DFT results

crystal, space group, functional, result
ScAlN2, R3m, PET-OMAD-S (machine-learned potential), "volume of the conventional unit cell (hexagonal axes, 12 atoms) 147.9 Å³"
NaB2F7, R-3, r2SCAN, volume of the conventional unit cell (hexagonal axes) 457.5 Å³; number of formula units Z 3; volume per atom 15.25 Å³
Sc3C2Cl, "P-3m1, No. 164", rev-vdW-DF2, volume of the conventional unit cell 88.80 Å³; number of formula units Z 1
ZnNaCs2F6, "Fm-3m, No. 225", HSE06, volume of the conventional unit cell (Z = 4) 681.2 Å³
zinc-blende ZnSe, F-43m, PBE, volume of the conventional unit cell (Z = 4) 188.8 Å³
AgPbTeF, "P4/nmm, No. 129", SOGGA, volume of the conventional unit cell (8 atoms) 171.1 Å³; volume per atom 21.39 Å³
Al3CoSc3SiGe, "P-6, No. 174", PBEsol, volume of the conventional unit cell 146.7 Å³; number of formula units Z 1
2H-WS2, "P63/mmc, No. 194", GFN1-xTB (tight binding), volume of the conventional unit cell 102.5 Å³; number of atoms in the cell 6; volume per atom 17.08 Å³
TiFeLaSrO6, "F-43m, No. 216", r2SCAN+U+rVV10, volume of the conventional unit cell 478.4 Å³; number of formula units Z 4
SnIn2AgAu4, "Pmm2, No. 25", PET-OMAD-S (machine-learned potential), volume of the conventional unit cell (Z = 1) 158.3 Å³
K2AuBi, P63/mmc, r2SCAN+rVV10, volume of the conventional unit cell 261.4 Å³; number of atoms in the cell 8; volume per atom 32.67 Å³
TaRb3Se4, "I-43m, No. 217", PBE, volume of the conventional unit cell (16 atoms) 605.0 Å³; volume per atom 37.81 Å³
Al4Cu3LiO8, "C2, No. 5", PBEsol, volume of the conventional unit cell (Z = 2) 360.2 Å³
RuNiLaSi2, "P4/nmm, No. 129", PET-OMat-S (machine-learned potential), volume of the conventional unit cell 169.8 Å³; number of atoms in the cell 10
Mg2LaSr, "P4/mmm, No. 123", r2SCAN, volume of the conventional unit cell (4 atoms) 137.2 Å³
Cd2AgV, "P4/mmm, No. 123", PBEsol, volume of the conventional unit cell 71.95 Å³; number of formula units Z 1
PbMg8Hg3S12, P1, r2SCANh, volume of the conventional unit cell (Z = 1) 579.1 Å³
ordered PdSi0.25Ge0.75, "Pm, No. 6", PBEsol, volume of the conventional unit cell 124.1 Å³; number of atoms in the cell 8
ZrGd2O5, "Cmcm, No. 63", r2SCAN, volume of the conventional unit cell 517.4 Å³; number of atoms in the cell 32; volume per atom 16.17 Å³
Zr6Co2In, Immm, r2SCAN, volume of the conventional unit cell (Z = 4) 732.6 Å³
Cd2SSe, "P3m1, No. 156", Stillinger-Weber (force field), volume of the conventional unit cell 209.8 Å³; number of formula units Z 2; volume per atom 26.23 Å³
MnF4, "Pnma, No. 62", r2SCAN+U+rVV10, volume of the conventional unit cell (40 atoms) 517.6 Å³
Zn2CdS3, "I-4m2, No. 119", PBEsol, volume of the conventional unit cell (Z = 2) 250.7 Å³; volume per atom 20.89 Å³
Pd2YSb2, "P4/nmm, No. 129", PET-MAD-S 1.6 (machine-learned potential), volume of the conventional unit cell (Z = 2) 221.2 Å³; volume per atom 22.12 Å³